Calculated properties

Pb4CdS2Se3 [R-3m, #166] by optB88-vdW -> cell volume V (hexagonal axes) 849.7 Å³, number of formula units Z 3